Computed values

Q: What does r2SCAN + SOC give for holes in the valence band of calcium metatantalate (CaTa2O6) in Pnma, No. 62 (remark: The holes are so heavy that they may hop rather than move in bands, which the calculation assumes)?
A: The Seebeck coefficient (1e+18 cm⁻³ doping, 300 K) is 756 uV/K, the Seebeck coefficient (1e+19 cm⁻³ doping, 300 K) is 558 uV/K, the Seebeck coefficient (1e+20 cm⁻³ doping, 300 K) is 361 uV/K and the Seebeck coefficient (1e+21 cm⁻³ doping, 300 K) is 175 uV/K.

Q: What does HSE06 give for Sr3RhTi2O9 in P4/mmm, No. 123?
A: The magnitude of the largest Rh magnetic moment within atomic spheres is 0.54 Bohr magnetons and the magnitude of the largest O magnetic moment within atomic spheres is 0.18 Bohr magnetons.

Task: estimate the r2SCAN+rVV10, with independent particles result for CaPd6Sn4 in R-3m.
Answer: k_film(365 nm) 2.23 and film refractive index at 365 nm 1.83

Task: estimate the r2SCAN result for Ni2CuZn9 in P-1, No. 2.
Answer: plasma frequency 6.16 eV, r.m.s. Fermi speed 8.72 ×10⁵ m/s, resistivity–mean free path product (ρλ) 12.0 ×10⁻¹⁶ Ω m², minimum unscreened plasma frequency 5.82 eV, ω_p,max 6.68 eV and ρ × λ (best axis) 10.6 ×10⁻¹⁶ Ω m²

Task: estimate the r2SCAN result for a Cu2GaBSe4(101) slab in I-4, No. 82 (Cu-terminated, with Se and Cu beneath, from the bulk band edges).
Answer: surface electron affinity 3.57 eV

Task: estimate the r2SCAN result for LaPtGeO in P4/nmm, No. 129.
Answer: reflectance (λ = 450 nm) 37 %, reflectance (λ = 550 nm) 35 %, reflectance (λ = 633 nm) 29 % and reflectance (λ = 650 nm) 29 %

Task: estimate the PBEsol result for Sr2YLuAg2Se6 in Cm, No. 8 (remark: without LO-TO splitting).
Answer: highest Γ-point phonon frequency 200 1/cm

Task: estimate the r2SCAN result for Mg5Ga3 in Fmmm, No. 69.
Answer: abs. cross section per particle volume (small sphere in water, 400–700 nm) 6.7 μm²/μm³ and abs. cross section per particle volume (small sphere in water, 700–1350 nm) 2.3 μm²/μm³